According to the Boltzmann equation for a metal (on r2SCAN's electron-phonon coupling, with PBEsol's spin-orbit correction), TlHfTe2 (P-3m1) has an electron MFP at 300 K (r²SCAN, incl. SOC correction if any) of 3.6 nm, a phonon contribution to the electrical resistivity at 300 K of 68.32 μΩ-cm, a r2SCAN resistivity of a square wire of width 8 nm at 300 K, including any spin-orbit correction of 81.5 μΩ-cm, a τ_Drude (300 K, r2SCAN, SOC-corrected where applicable) of 5.7 fs, a ρ_max/ρ_min over directions (r2SCAN, SOC-corrected where applicable) of 1.61 and a ρph(300 K) along the best-conducting direction (r2SCAN, SOC-corrected where applicable) of 59.66 μΩ-cm.

According to the Boltzmann equation for a metal (on r2SCAN's electron-phonon coupling, with PBEsol's spin-orbit correction), LaIrSi3 (I4mm) has an electron MFP at 300 K (r²SCAN, incl. SOC correction if any) of 8.1 nm, a phonon contribution to the electrical resistivity at 300 K of 27.18 μΩ-cm, a r2SCAN resistivity of a square wire of width 8 nm at 300 K, including any spin-orbit correction of 43.1 μΩ-cm, a τ_Drude (300 K, r2SCAN, SOC-corrected where applicable) of 12.0 fs, a ρ_max/ρ_min over directions (r2SCAN, SOC-corrected where applicable) of 1.17 and a ρph(300 K) along the best-conducting direction (r2SCAN, SOC-corrected where applicable) of 24.51 μΩ-cm.

At the phonons alone in r2SCAN, at 300 K level, Ti3GeN (Cmcm) shows an electron MFP at 300 K (r²SCAN, incl. SOC correction if any) of 5.7 nm and a phonon contribution to the electrical resistivity at 300 K of 30.49 μΩ-cm.